Calculated properties

Within r²SCAN, Sn4PdNi2 in No. 166 is found to have a field gradient Vzz (Ni) of -1.26 ×10²¹ V/m², a field gradient's asymmetry (Ni) of 0.00, a quadrupole coupling size (Ni) of 4.92 MHz, a highest NQR line (Ni) of 2.46 MHz, a field gradient Vzz (Pd) of -9.19 ×10²¹ V/m² and a field gradient's asymmetry (Pd) of 0.00.
Ga2RhNiY in No. 129 was studied in r²SCAN, where its resistivity times mean free path along worst axis equals 21.6 ×10⁻¹⁶ Ω m².
Nb12O33Se in No. 5 was studied in r²SCAN, where its electron mass (along b) equals 0.43 m_e, its electron mass (at 5° from a) equals 6.0 m_e and its electron mass (at 5° from the normal to the ab plane) equals 14 m_e.
Ir2Sr2Ge in No. 15 was studied in r²SCAN, where its net magnetic moment equals 0.00 μB per atom.
hexagonal rubidium hexafluoromanganate(IV) was studied in r²SCAN+U shifted to the HSE06 gap, where its refractive index at 589 nm (across c) equals 1.56 and its refractive index at 589 nm (along c) equals 1.55. When it is measured, the refractive index is 1.5 (hexagonal, K2MnF6 type, approximate, mean of weakly birefringent crystal).
GaLa3Mg2 in No. 65 was studied in GGA-PBEsol, where its lowest optical phonon at the zone centre (negative if imaginary) equals 17.75 cm⁻¹, its electron-phonon coupling constant λ equals 0.839 and its electrons' mean free path at 300 K equals 1.787 nm.
Sr2Nb5O9 (001) with a Hf2Si (001) overlayer was studied in r²SCAN+rVV10, where its work of separation equals 2.88 J/m², its shortest distance across equals 2.17 Å and its contact potential equals 1.39 eV.
Li3MnCl6 in P21/c was studied in r²SCAN+U, where its electron density of states mass equals 14 m_e, its effective density of conduction states at 300 K equals 1.4e+21 per cm³, its distance to the next conduction band of its spin equals 2.44 eV, its hole mass equals 7.2 m_e, its hole density of states mass equals 11 m_e and its effective density of valence states at 300 K equals 8.9e+20 per cm³.